First-principles data

## monoclinic Rh2Ni (space group C2/m)
DFT-r2SCAN results
remark: another spin order may be lower
net moment per formula unit: 1.90 μB

## hexagonal TiMn6Sn5Ge (space group P6mm)
DFT-r2SCAN results
net moment per formula unit: 0.00 μB

## triclinic SrCaBiS4 (space group P-1)
r2SCAN+rVV10 results
net moment per formula unit: 0.00 μB

## monoclinic Cs4Ni2Te5S (space group C2)
r2SCAN+rVV10 results
net moment per formula unit: 0.00 μB

## orthorhombic Sc7S (space group Cmcm)
DFT-r2SCAN results
net moment per formula unit: 1.78 μB

## rhombohedral LiSbTe2 (space group R-3m)
r2SCAN+rVV10 results
net moment per formula unit: 0.00 μB

## tetragonal Sc4HfN5 (space group I4/mmm)
DFT-r2SCAN results
net moment per formula unit: 0.00 μB

## orthorhombic Sc3NiZn (space group Cmcm)
DFT-r2SCAN results
net moment per formula unit: 0.00 μB

## hexagonal ZrNb2AlC2 (space group P63/mmc)
DFT-r2SCAN results
net moment per formula unit: 0.00 μB

## monoclinic AgPb2Br5 (space group C2/c)
HSE06+D3 results
net moment per formula unit: 0.00 μB

## tetragonal CaGdAlO4 (space group I4mm)
DFT-r2SCAN results
net moment per formula unit: 0.00 μB

## Ni3Ga4Ge4 (space group P-43m)
DFT-r2SCAN results
net moment per formula unit: 0.00 μB

## FePtPdCu (space group F-43m)
DFT-PBEsol results
remark: another spin order may be lower
net moment per formula unit: 3.76 μB

## orthorhombic Mg2Cu5O7 (space group Imm2)
DFT-r2SCAN results
remark: another spin order may be lower
net moment per formula unit: 4.99 μB

## tetragonal Y5Ga3 (space group I4/mcm)
DFT-r2SCAN results
remark: the magnetic order is undecided
net moment per formula unit: 0.93 μB

## antiperovskite Mn3PtN (space group Pm-3m)
DFT-PBE results
net moment per formula unit: 0.00 μB

## cubic MnRh2Al (space group Fm-3m)
optB88-vdW results
remark: other calculations of this phase find no net moment
net moment per formula unit: 4.10 μB

## rhombohedral TlRu(SO4)2 (space group R-3)
DFT-r2SCAN results
net moment per formula unit: 0.00 μB

## cubic Zr7RuPd16Ga8 (space group Fm-3m)
DFT-r2SCAN results
net moment per formula unit: 1.55 μB

## rhombohedral HgMnBr4 (space group R-3m)
r2SCAN+U+rVV10 results
net moment per formula unit: 5.00 μB

## orthorhombic RbTaNb2O8 (space group Cmcm)
r2SCAN+rVV10 results
net moment per formula unit: 0.00 μB

## orthorhombic NaNiPO4 (space group Pnma)
PBE+U results
net moment per formula unit: 0.00 μB

## rhombohedral CsCrSe2 (space group R3m)
r2SCAN+rVV10 results
remark: another spin order may be lower
net moment per formula unit: 3.0 μB

## orthorhombic Lu2CuSi3 (space group Imm2)
DFT-r2SCAN results
net moment per formula unit: 0.00 μB